First-principles data

ZrSi2O6 (P-31m)
functional: PET-OMAD-S (machine-learned potential)
unit cell volume (9 atoms): 84.85 Å³

Ga2Al3P5 (Cm)
functional: GFN1-xTB (tight binding)
unit cell volume: 436.1 Å³
number of formula units Z: 2